* Ir3Zn2Ga2 [R-3m]: r2SCAN energy above the hull (EAH) 109 meV per atom, cohesive energy of the solid 4.59 eV atom⁻¹, DOS at the Fermi level 0.42 per eV per atom, band-structure Sommerfeld coefficient γ_band 6.86 mJ/(mol K²), density 13.42 g/cm^3, energy of formation including the spin-orbit interaction -0.288 eV atom⁻¹
* B12LaSc [#123]: r2SCAN energy above the hull (EAH) 79 meV per atom, cohesive energy of the solid 6.31 eV atom⁻¹, DOS at the Fermi level 0.14 per eV per atom, band-structure Sommerfeld coefficient γ_band 4.8 mJ/(mol K²), density 3.76 g/cm^3
* Cu2V3Sb(PO4)6 [P1]: r2SCAN+U energy above the hull (EAH) 27 meV per atom, DOS at the Fermi level 0.28 per eV per atom, band-structure Sommerfeld coefficient γ_band 23.8 mJ/(mol K²), density 3.61 g/cm^3, energy of formation including the spin-orbit interaction -2.239 eV atom⁻¹
* Ba3CaSr4 [#71]: r2SCAN energy above the hull (EAH) 6 meV per atom, cohesive energy of the solid 1.93 eV atom⁻¹, DOS at the Fermi level 0.60 per eV per atom, band-structure Sommerfeld coefficient γ_band 11.28 mJ/(mol K²), density 2.84 g/cm^3
* titanium diphosphide (TiP2) [#62]: r2SCAN energy above the hull (EAH) 0.0 meV per atom, cohesive energy of the solid 4.70 eV atom⁻¹, DOS at the Fermi level 0.20 per eV per atom, band-structure Sommerfeld coefficient γ_band 1.38 mJ/(mol K²), density 4.28 g/cm^3; vs lab value: TiP2 (phase not stated): density = 4.272 g/cm³ (X-ray)
* CaMn2SbO4 [C2/c]: r2SCAN+U energy above the hull (EAH) 288 meV per atom, DOS at the Fermi level 0.05 per eV per atom, band-structure Sommerfeld coefficient γ_band 1.04 mJ/(mol K²), density 5.20 g/cm^3, energy of formation including the spin-orbit interaction -1.870 eV atom⁻¹
* ErY2In3Te6 [C2/m]: r2SCAN+rVV10 (remark: 4f levels left out) energy above the hull (EAH) 20 meV per atom, DOS at the Fermi level 0.013 per eV per atom, band-structure Sommerfeld coefficient γ_band 0.4 mJ/(mol K²), density 6.09 g/cm^3, energy of formation including the spin-orbit interaction -1.121 eV atom⁻¹
* AuC2CoV4 [#187]: r2SCAN energy above the hull (EAH) 90 meV per atom, cohesive energy of the solid 5.61 eV atom⁻¹, DOS at the Fermi level 0.70 per eV per atom, band-structure Sommerfeld coefficient γ_band 13.28 mJ/(mol K²), density 8.61 g/cm^3, energy of formation including the spin-orbit interaction -0.358 eV atom⁻¹